Simulation summary

Formula	Symmetry	Case	Theory	Surface ionization energy [eV]
CaTiTeO6(11-20) surface	P312	terminated by 2 O, with O beneath, from the bulk band edges	HSE06	8.78
Cu2SiS3(100) surface	Cmc21	CuS-terminated, with SiS beneath, from the bulk band edges	HSE06	5.71
BaMn2Bi2(101) surface	I4/mmm	terminated by half a plane of Ba, with Mn beneath, from the bulk band edges	HSE06	2.71
ordered MgSe0.8S0.2(001) surface	Immm	terminated by half a plane of MgSe, with Se beneath, from the bulk band edges	r2SCAN	5.35
Rb2TiBr4I2(010) surface	C2/m	thickness t = 3.7 Å	PBEsol	6.06
Mg30CdZnO32(001) surface	P4/mmm	Mg7CdO8-terminated, with Mg8O7 beneath, from the bulk band edges	r2SCAN	4.55
monoclinic ZnP2(001) surface	-	ZnP-terminated, with ZnP and P beneath, from the bulk band edges	HSE06	5.06
ordered Mg0.25Hg0.75S0.75Se0.25(11-20) surface	R3m	thickness t = 6.3 Å	HSE06	6.11